With r2SCAN meta-GGA, we obtain for Ruddlesden–Popper Nd₂O₅S₂Ti₂ a bulk modulus B of 136 GPa. With r2SCAN meta-GGA, we obtain for Mg3Ag2Ga4 in C2/m a bulk modulus B of 66 GPa. With DFT (PBEsol), we obtain for InNi₂SbSn₂ in R3̄m a bulk modulus B of 95 GPa. Calculations on Ag₂InO₄Sc in P3̄m1 with r2SCAN meta-GGA yield a bulk modulus B of 132 GPa. With r2SCAN+rVV10, we obtain for Cs2ScInBr6 in R-3 a bulk modulus B of 19 GPa. Calculations on Sc3ZrBi2 in P-4m2 with r2SCAN meta-GGA yield a bulk modulus B of 75 GPa. Calculations on Al₂In₄La₃ in C2/m with r2SCAN meta-GGA yield a bulk modulus B of 56 GPa. With r2SCAN+rVV10, we obtain for AuLaTe₂ in Pbcm a bulk modulus B of 49 GPa. Calculations on Nb₄S₈V in P6₃/mmc with r2SCAN meta-GGA yield a bulk modulus B of 87 GPa. Calculations on Cu₂GeSe₄Sr in Ama2 with r2SCAN+rVV10 yield a bulk modulus B of 50 GPa. With MACE-MPA-0 (machine-learned potential), we obtain for Al₂Cu₃Ni₂ in C2/m a bulk modulus B of 143 GPa. With r2SCAN meta-GGA, we obtain for Au₁₆SrY₁₅ in Fm3̄m a bulk modulus B of 90 GPa. Calculations on HfO₁₈V₁₁ in P1 with r2SCAN meta-GGA yield a bulk modulus B of 216 GPa. Calculations on Rb4SnGe3Sb2Bi2 in Cm with PET-OMat-S+D3(BJ) (machine-learned potential) yield a bulk modulus B of 24 GPa. With r2SCAN meta-GGA, we obtain for GaIrSi in Aea2 a bulk modulus B of 176 GPa. With PET-OMat-S (machine-learned potential), we obtain for As₃BIn₃Sb in R3m a bulk modulus B of 54 GPa. With r2SCAN meta-GGA, we obtain for La₂Ni₃Si₄Zn in P4̄m2 a bulk modulus B of 123 GPa. Calculations on CrGeS3 in R-3 with r2SCAN+rVV10 yield a bulk modulus B of 43 GPa. With r2SCAN meta-GGA, we obtain for FeRh2Ga3 in P4/mmm a bulk modulus B of 212 GPa. With r2SCAN+U+rVV10, we obtain for KV3Si6O17 in Cm a bulk modulus B of 48 GPa. Calculations on YGa2 in I41/amd with r2SCAN meta-GGA yield a bulk modulus B of 84 GPa. With r2SCAN meta-GGA, we obtain for Ag₃Al₂Mg₂ in C2/m a bulk modulus B of 78 GPa. With DFT (PBEsol), we obtain for Al₃CuHf₃Si₂ in P6̄2m a bulk modulus B of 141 GPa. With r2SCAN meta-GGA, we obtain for Ba2SrAl2Si2 in Immm a bulk modulus B of 37 GPa. Calculations on Tl2Se in P-3m1 with r2SCAN+rVV10 yield a bulk modulus B of 23 GPa. With r2SCAN meta-GGA, we obtain for MoPt₄W in P4/mmm a bulk modulus B of 276 GPa. Calculations on Ba2MgTe2I2 in I4/mmm with DFT (PBEsol) yield a bulk modulus B of 28 GPa. Calculations on Cd₂SeTe in R3m (on the lattice of Hg2SeTe) with PET-OMat-S (machine-learned potential) yield a bulk modulus B of 34 GPa. Calculations on CdIn4P4Se in R3m with DFT (PBEsol) yield a bulk modulus B of 64 GPa. With r2SCAN meta-GGA, we obtain for Sc3BiAs2 in P-3m1 a bulk modulus B of 81 GPa. Calculations on Eu₃OSn in Pm3̄m with r2SCAN meta-GGA yield a bulk modulus B of 56 GPa. With r2SCAN meta-GGA, we obtain for GeS₄V₂ in C2/m a bulk modulus B of 61 GPa.